1. SrCa₃Mn₈O₁₆ (Pm): HSE volume of the conventional unit cell 308.6 Å³, number of formula units Z 1, volume per atom 11.02 Å³
2. orthorhombic tridymite (SiO₂) (C222₁): rigid-ion Morse (force field) unit cell volume (Z = 8) 364.9 Å³
3. CdHgS2 (Pmn21): PET-MAD-S 1.6 (machine-learned potential) unit cell volume 206.2 Å³, number of formula units Z 2
4. Ti₃GeO₈ (C222): r²SCAN cell volume V 269.8 Å³, number of formula units Z 2